DFT results

PBEsol run on Hf₂ZrNb₂N₅ (No. 71) finished: conventional cell volume (20 atoms) = 221.7 Å³, volume per atom = 11.08 Å³
LDA run on Cd₅Se₂Te₃ (No. 160) finished: conventional cell volume (hexagonal axes) = 906.6 Å³, number of formula units Z = 3
r²SCAN+rVV10 run on Zn₃SeO₆ (No. 148) finished: conventional cell volume (hexagonal axes, Z = 6) = 620.4 Å³, volume per atom = 10.34 Å³
PBEsol run on karrooite (MgTi₂O₅) (No. 63) finished: conventional cell volume = 361.9 Å³, number of formula units Z = 4
PBEsol run on Mn₂Fe₃Co₂Ni₃ (No. 123) finished: conventional cell volume = 104.3 Å³, number of atoms in the cell = 10
PBEsol run on CdZnSeTe (I212121) finished: conventional cell volume = 445.9 Å³, number of formula units Z = 4
r2SCAN run on B₆AsP₅ (No. 21) finished: conventional cell volume (Z = 2) = 287.5 Å³
LDA run on ScInO₂Se (No. 10) finished: conventional cell volume = 80.07 Å³, number of formula units Z = 1